Computed values

Formula	Space group	Functional	Remark	Result
Li$_5$Y$_3$	Amm2, No. 38	r2SCAN meta-GGA	doubtful	conventional cell volume (16 atoms) 407.8 Å³
Ge$_2$O$_3$	R-3, No. 148	HSE06 hybrid DFT	-	unit cell volume (hexagonal axes, 30 atoms) 446.4 Å³
CaAg$_5$Ga	I-4m2, No. 119	HSE06 hybrid DFT	-	volume of the conventional unit cell (Z = 2) 274.8 Å³; volume per atom 19.63 Å³
In$_2$AlN$_3$	P-3m1, No. 164	SG4	-	cell volume V (6 atoms) 66.57 Å³